Computed values

crystal	symmetry	case	method	result	experimental value
antifluorite Na2S	Fm-3m	-2% biaxial strain in the (001) plane	GLLB-SC	calculated Eg (direct) 5.762 eV	-
SrSnGeSe3S	P21/m	-	r2SCAN+rVV10	mass density 4.85 g/cm3; formation energy ΔEcp relative to the most competing phases 85 meV atom⁻¹; cohesion energy 3.87 eV per atom	-
bulk Janus 3R-MoSeS	-	-	r2SCAN+D4, averaged at 300 K	average effective mass of holes 0.85 m_0	-
L12 Ni₃Si	-	-	PBE	mass density 7.87 g/cm3; formation energy ΔEcp relative to the most competing phases -20 meV atom⁻¹; cohesion energy 5.16 eV per atom; D(EF) 0.51 per eV per atom	density 7.91 g/cm³ (X-ray)